First-principles data

Calculations on a ZrB$_{12}$(111)/Ag(111) junction with r2SCAN+rVV10 yield a shortest distance across of 2.28 Å.
Calculations on a Mo$_3$B$_2$(100)/Bi$_2$Te$_2$Se(0001) junction with r2SCAN+rVV10 yield a shortest distance across of 2.35 Å.
With r2SCAN+rVV10, we obtain for a NiSb$_2$(110)/VFeSb(110) junction a shortest distance across of 2.49 Å and an interface dipole of 0.61 eV.
With r2SCAN+rVV10, we obtain for a Ti(10$\bar{1}$1)/AlGaN$_2$(010) [wurtzite (10-10)] junction a shortest distance across of 1.89 Å and an interface dipole of -0.51 eV.
Calculations on a PtIn$_2$(111)/Sb$_2$Se$_3$(100) junction with r2SCAN+rVV10 yield a shortest distance across of 2.64 Å and an interface dipole of -0.28 eV.
Calculations on a MoGe$_2$(100)/BAsO$_4$(100) junction with r2SCAN+rVV10 yield a shortest distance across of 1.93 Å and an interface dipole of -0.727 eV.
With r2SCAN+rVV10, we obtain for a Cu$_3$Ge(100)/InF$_3$(0001) junction a shortest distance across of 1.99 Å and an interface dipole of -1.03 eV.
With r2SCAN+rVV10, we obtain for a bcc W(110)/BaAgSb(11$\bar{2}$0) junction, lattice match 2 a shortest distance across of 2.67 Å and an interface dipole of 1.85 eV.
With r2SCAN+rVV10, we obtain for Pm-3n Nb3Ge(100) on P63/mmc BN(0001), fit 2 a shortest distance across of 2.51 Å and an interface dipole of 1.06 eV.
With r2SCAN+rVV10, we obtain for a WSi$_2$(110)/hexagonal BN(0001) junction a shortest distance across of 3.41 Å and an interface dipole of 0.65 eV.
With r2SCAN+rVV10, we obtain for Fm-3m Co2MnSi(110) on Pnma Sr3SiO(100) a shortest distance across of 2.88 Å and an interface dipole of 2.52 eV.
With r2SCAN+rVV10, we obtain for a V$_3$Sb(111)/HgF$_2$(111) junction a shortest distance across of 1.84 Å and an interface dipole of -1.87 eV.
With r2SCAN+rVV10, we obtain for C2/c Y2MoO6(100) on Fd-3m MgIn2S4(100) a shortest distance across of 1.96 Å.
With r2SCAN+rVV10, we obtain for a TaNi$_2$(001)/Ba$_3$Nb$_2$O$_8$(0001) junction a shortest distance across of 1.97 Å and an interface dipole of 4.16 eV.
With r2SCAN+rVV10, we obtain for I41md NbP(001) on C2/m In2Ge2O7(010) a shortest distance across of 2.17 Å and an interface dipole of -0.0429 eV.
With r2SCAN+rVV10, we obtain for a Cu$_3$Sn(001)/SrGeTeO$_6$(11$\bar{2}$0) junction a shortest distance across of 2.04 Å and an interface dipole of -0.64 eV.
Calculations on a Ta$_6$S(10$\bar{1}$)/ferroelectric orthorhombic HfO$_2$(100) junction with r2SCAN+rVV10 yield a shortest distance across of 2.08 Å and an interface dipole of -0.43 eV.
With r2SCAN+rVV10, we obtain for a MgCu$_2$(100)/Cu$_3$TaSe$_4$(100) junction a shortest distance across of 2.34 Å and an interface dipole of 0.239 eV.
With r2SCAN+rVV10, we obtain for P213 RhSi(100) on Pnma Sr3SiO(010) a shortest distance across of 1.70 Å and an interface dipole of 2.42 eV.
With r2SCAN+rVV10, we obtain for a Ba$_2$ZrO$_4$(110)/trigonal SiO$_2$(10$\bar{1}$0) junction a shortest distance across of 1.62 Å.
With r2SCAN+rVV10, we obtain for a tetragonal YSi$_2$(001)/AlSb(100) junction a shortest distance across of 2.51 Å and an interface dipole of -0.67 eV.
With r2SCAN+rVV10, we obtain for a Pb$_2$ZrTiO$_6$(100) [perovskite (110)]/Na$_2$S$_5$(110) junction a shortest distance across of 2.28 Å.
Calculations on Fm-3m Au(111) on Pnma YF3(010) with r2SCAN+rVV10 yield a shortest distance across of 2.68 Å and an interface dipole of 0.403 eV.
With r2SCAN+rVV10, we obtain for a RuAl(100)/PbPo(100) junction a shortest distance across of 2.66 Å and an interface dipole of 0.37 eV.